We ran r²SCAN on Zr₂ZnIn₃ (#65) and found that its C11 is 163 GPa, its C12 is 58.5 GPa, its C13 is 74.4 GPa, its C22 is 161 GPa, its C23 is 60.9 GPa and its C33 is 145 GPa.